DFT results

According to PET-OMAD-S (machine-learned potential), In5Au3Sb (Imm2) has a lowest optical phonon at the zone centre (negative if imaginary) of 35.22 cm⁻¹. At the GGA-PBEsol level, SnSr5Se6 (C2/m) shows a lowest optical phonon at the zone centre (negative if imaginary) of 66.55 cm⁻¹. At the GGA-PBEsol level, Cu2Al2SeS3 (C2) shows a lowest optical phonon at the zone centre (negative if imaginary) of 72.49 cm⁻¹. According to HSE06, Au3SeF2 (Immm) has a lowest optical phonon at the zone centre (negative if imaginary) of -48.01 cm⁻¹. According to GGA-PBEsol, IrMnTaTi (F-43m) has a lowest optical phonon at the zone centre (negative if imaginary) of 155.4 cm⁻¹. At the GGA-PBEsol level, Zn2SSe (P3m1) (biaxial ε∥ = +0.5%, (0001) plane) shows a lowest optical phonon at the zone centre (negative if imaginary) of 60.88 cm⁻¹, a mean lattice thermal conductivity at 300 K of 16.34 W/(m K), a lattice thermal conductivity across the c axis at 300 K of 16.70 W/(m K), a lattice thermal conductivity along the c axis at 300 K of 15.62 W/(m K) and a mean lattice thermal conductivity at 300 K with a single isotope of each element of 17.12 W/(m K). At the HSE06+D3 level, selenium dioxide (Pmc2_1) (+3% strain applied along the [010] axis) shows a lowest optical phonon at the zone centre (negative if imaginary) of 34.65 cm⁻¹. According to GGA-PBEsol, Na3TeO3F3 (R3) (pressure: 6 GPa) has a lowest optical phonon at the zone centre (negative if imaginary) of 136.9 cm⁻¹. According to GGA-PBEsol, AuAgY2Te (P-6m2) (pressure: 6 GPa) has a lowest optical phonon at the zone centre (negative if imaginary) of 42.02 cm⁻¹. According to r²SCAN, Sn3Au4 (I4/mmm) has a lowest optical phonon at the zone centre (negative if imaginary) of 17.21 cm⁻¹. According to HSE06, PtNiMoTa (Pmmm) has a lowest optical phonon at the zone centre (negative if imaginary) of 115.0 cm⁻¹. At the r²SCAN level, Al3GaP3Sb (P3m1) shows a lowest optical phonon at the zone centre (negative if imaginary) of 55.32 cm⁻¹. According to PET-OMat-S (machine-learned potential), AgZr6P2 (P-62m) has a lowest optical phonon at the zone centre (negative if imaginary) of 79.73 cm⁻¹. According to r2SCAN+D3(BJ), Zn4O3S (I-42m) has a lowest optical phonon at the zone centre (negative if imaginary) of 112.1 cm⁻¹, a mean electronic relative permittivity of 4.885 and a long-wavelength refractive index (mean over directions) of 2.210. At the EAM (force field) level, MoW4Ta3 (Pmm2) shows a lowest optical phonon at the zone centre (negative if imaginary) of 94.95 cm⁻¹. According to r²SCAN, chalcostibite copper antimony disulfide (+3.6% strain applied along the [100] axis) has a lowest optical phonon at the zone centre (negative if imaginary) of 34.07 cm⁻¹. According to GGA-PBEsol, Pd2NbTi3 (P4/mmm) has a lowest optical phonon at the zone centre (negative if imaginary) of 86.06 cm⁻¹. According to MACE-MPA-0 (machine-learned potential), GaTi2N (R3m) has a lowest optical phonon at the zone centre (negative if imaginary) of 109.6 cm⁻¹. At the GGA-PBEsol level, LaPdP (P-6m2) shows a lowest optical phonon at the zone centre (negative if imaginary) of 70.32 cm⁻¹, a resistivity from phonons at 300 K (in the basal plane) of 48.01 μΩ cm, a resistivity from phonons at 300 K (along c) of 69.48 μΩ cm, an electron-phonon coupling constant λ of 0.254 and an electrons' mean free path at 300 K of 7.646 nm. At the r²SCAN level, chalcopyrite silver gallium sulfide (biaxial ε∥ = -1.5%, (110) plane) shows a lowest optical phonon at the zone centre (negative if imaginary) of 29.84 cm⁻¹. At the optB88-vdW level, AlPSnS (P3m1) shows a lowest optical phonon at the zone centre (negative if imaginary) of 71.56 cm⁻¹. At the HSE06 level, cobalt monosilicide (Pnma) (-0.5% strain applied along the [010] axis) shows a lowest optical phonon at the zone centre (negative if imaginary) of 140.8 cm⁻¹. At the r²SCAN level, GaInAs2 (P3m1) shows a lowest optical phonon at the zone centre (negative if imaginary) of 46.19 cm⁻¹. According to GGA-PBEsol, Co4NbTa3Ge4 (P-43m) has a lowest optical phonon at the zone centre (negative if imaginary) of 120.6 cm⁻¹.